Calculated properties

Li5TlO3 (R3m)
functional: r²SCANh
magnetization M: 0.0 μ_B/atom